First-principles data

Q: What does r²SCAN give for rhombohedral BiInS3 (bismuth indium sulfide) (R3m)?
A: The effective mass of electrons is 0.41 m0.